First-principles data

* TiV2O4 (P-1), element: Li: derived from the filling of voids (a learned potential's choice of filling) Li insertion capacity 121 mAh/g